compound  space group  theory  result
SrGe3  I4/mmm  r2SCAN  volume 22.8 Å³/atom
RuYAsO  P4/nmm, no. 129  phonons alone in PBEsol, at 300 K  mean free path of electrons at 300 K 10.7 nm
Al2RuTa  I-4m2, no. 119  PBE  calculated band gap 0.00 eV
PbHgF4  Fddd  HSE06  calculated band gap 4.03 eV
half-Heusler IrHfSb  -  HSE06  calculated band gap 1.76 eV
beryllium-doped GaP with a dopant concentration of 10^17.1 cm⁻³, grown at 750 °C and anion share 0.4  -  HSE (33% exact exchange) defect energies in mass action  log10 of the holes per cm³ 17.07; supersaturation -0.674 eV
Mn2Sr2SbAs3  Imm2, no. 44  r²SCAN+rVV10  density 5.45 g/cm³
PbYb2  P6_3/mmc, no. 194  a learned potential, quasi-harmonic to first order, on a structure that the potential relaxed and DFT didn't  mean linear thermal expansion at 300 K by a learned potential 22.9 10⁻⁶/K; mean Grüneisen parameter at 300 K by a learned potential 1.88; thermal pressure coefficient at 300 K by a learned potential 2.61 MPa/K; thermal expansion along a at 300 K by a learned potential 15.3 10⁻⁶/K; thermal expansion along b at 300 K by a learned potential 15.3 10⁻⁶/K; thermal expansion along c at 300 K by a learned potential 38.1 10⁻⁶/K